intermetallic BaIn$_2$Sn$_9$ (No. 166) was studied in DFT-r2SCAN, where its Ba 5p PDOS per atom integrated over occupied states equals 6.0, its occupied Ba 5p band center relative to the Fermi level equals -14.60 eV, its In 5s PDOS per atom integrated over occupied states equals 1.7, its occupied In 5s band center relative to the Fermi level equals -4.24 eV, its In 5p PDOS per atom integrated over occupied states equals 1.3 and its occupied In 5p band center relative to the Fermi level equals -3.28 eV.
Within DFT-r2SCAN, intermetallic Zr$_2$NiIn$_5$ (No. 136) is found to have a Zr 4d PDOS per atom integrated over occupied states of 3.1, an occupied Zr 4d band center relative to the Fermi level of -1.88 eV, a Ni 3d PDOS per atom integrated over occupied states of 8.9, an occupied Ni 3d band center relative to the Fermi level of -2.09 eV, an In 5s PDOS per atom integrated over occupied states of 1.1 and an occupied In 5s band center relative to the Fermi level of -6.03 eV.
lanthanum scandium telluride (LaScTe$_2$) (No. 160) was studied in r2SCAN+rVV10, where its Te 5s PDOS per atom integrated over occupied states equals 1.6, its occupied Te 5s band center relative to the Fermi level equals -12.42 eV, its Te 5p PDOS per atom integrated over occupied states equals 4.5 and its occupied Te 5p band center relative to the Fermi level equals -4.14 eV.
barium lutetium oxide (Ba$_4$Lu$_6$O$_{13}$) (No. 45) was studied in DFT-r2SCAN, where its O 2p PDOS per atom integrated over occupied states equals 5.1 and its oxygen 2p band centre (filled states only, valence band top at zero) equals -2.58 eV.
cubic BaNbO$_3$ was studied in DFT-r2SCAN, where its Ba 5p PDOS per atom integrated over occupied states equals 5.9, its occupied Ba 5p band center relative to the Fermi level equals -14.02 eV, its Nb 4d PDOS per atom integrated over occupied states equals 2.9, its occupied Nb 4d band center relative to the Fermi level equals -5.11 eV, its O 2p PDOS per atom integrated over occupied states equals 5.0 and its occupied O 2p band center relative to the Fermi level equals -5.72 eV.
copper chromium tungsten oxide (CuCrW$_2$O$_8$) (No. 15) was studied in r2SCAN+U, where its Cu 3d PDOS per atom integrated over occupied states equals 9.6, its copper 3d band centre (filled states only, valence band top at zero) equals -0.82 eV, its Cr 3d PDOS per atom integrated over occupied states equals 4.0, its chromium 3d band centre (filled states only, valence band top at zero) equals -3.98 eV, its W 5d PDOS per atom integrated over occupied states equals 3.0 and its tungsten 5d band centre (filled states only, valence band top at zero) equals -6.57 eV.
Within r2SCAN+rVV10, intermetallic Pt$_2$AuBi$_4$ (No. 227) is found to have a Bi 6p PDOS per atom integrated over occupied states of 3.1 and an occupied Bi 6p band center relative to the Fermi level of -2.96 eV.
intermetallic ScMg$_2$In (No. 38) was studied in DFT-r2SCAN, where its Sc 3d PDOS per atom integrated over occupied states equals 2.1, its occupied Sc 3d band center relative to the Fermi level equals -1.22 eV, its In 5s PDOS per atom integrated over occupied states equals 1.5, its occupied In 5s band center relative to the Fermi level equals -5.80 eV, its In 5p PDOS per atom integrated over occupied states equals 3.2 and its occupied In 5p band center relative to the Fermi level equals -2.32 eV.